DFT results

compound & symmetry & system & functional & median free path (heat carriers) [nm] & median speed (heat carriers) [km/s] & median lifetime (heat carriers) [ps] \\
\hline
PbVO$_3$Cl & Pnma & evaluated at temperature T = 300 K & r2SCAN+rVV10 & 3.6 & 2.5 & 1.1 \\
ThOS & P4/nmm & evaluated at temperature T = 600 K & r²SCAN & 17 & 2.6 & 6.6 \\
NaVSi$_2$O$_6$ & C2/c & evaluated at temperature T = 300 K & r2SCAN+U & 39 & 4.1 & 8.2 \\
MgSe & P6$_3$/m & evaluated at temperature T = 300 K & r2SCAN+rVV10 & 43 & 1.8 & 23 \\
LiSm2OsO6 & P21/c & at 300 K & r²SCAN & 37 & 2.5 & 11 \\
MoPt & Pmma & evaluated at temperature T = 300 K & r²SCAN & 27 & 2.2 & 14 \\
PrOI & P4/nmm & evaluated at temperature T = 600 K & r2SCAN+rVV10 & 12 & 2.2 & 6.0 \\
Mg$_2$Al$_2$Se$_3$S$_2$ & P-3m1 & evaluated at temperature T = 300 K & r2SCAN+rVV10 & 38 & 2.6 & 15 \\